Formula	Symmetry	Method	Volume of the conventional unit cell (hexagonal axes) [Å³]	Number of atoms in the cell
Li₆SrRh	R-3m	r²SCAN	517.0	24